Crystal, Symmetry, System, Theory, Remark, Result
SrV(AsO4)2, C2/m, "(101) facet, outermost layer O, subsurface O and 2 O", r2SCAN+U, -, surface energy σ 0.6 J/m^2
LaPdCd2, Cmcm, -, r²SCAN, -, "optical dielectric constant (real part, 633 nm) 3.5; imaginary part of the dielectric function at 633 nm 24"
γ-eucryptite (LiAlSiO4), -, -, r²SCAN, signs depend on the cell's orientation, linear electro-optic coefficient r33 0.29 pm/V; linear electro-optic coefficient r13 -0.25 pm/V; linear electro-optic coefficient r31 0.24 pm/V; linear electro-optic coefficient r51 -0.20 pm/V; linear electro-optic coefficient r62 0.17 pm/V; linear electro-optic coefficient r53 0.15 pm/V
Na3Ba2UO6, C2/m, -, r2SCAN+U, -, energy above hull (E_hull) 42 meV/atom; mass per unit volume 5.48 g cm⁻³
Cu5InSb, P4/mmm, -, PET-OMat-S (machine-learned potential), -, G_Hill 16.90 GPa; VRH Young's modulus 47.85 GPa; elastic modulus C11 100.4 GPa; elastic modulus C12 95.09 GPa; elastic modulus C13 86.41 GPa; elastic modulus C33 121.8 GPa
NiRuAs, P21/m, -, r²SCAN, -, mean Bader charge on nickel atoms 0.10 e; mean Bader charge on ruthenium atoms 0.06 e; mean Bader charge on arsenic atoms -0.15 e
Mg2MoIr5B2, P4/mbm, -, r²SCAN, -, EFG tensor eigenvalue Vzz for Mg 0.27 ×10²¹ V/m²; Mg quadrupolar asymmetry parameter ηQ 0.73; absolute value of eQV_zz/h at the magnesium nucleus 1.30 MHz; highest NQR transition frequency for Mg 0.359 MHz; EFG tensor eigenvalue Vzz for Mo -9.31 ×10²¹ V/m²; Mo quadrupolar asymmetry parameter ηQ 0.00
Ni3Ge, Pmmn, -, r²SCAN, -, ρλ along the worst axis 12.8 ×10⁻¹⁶ Ω m²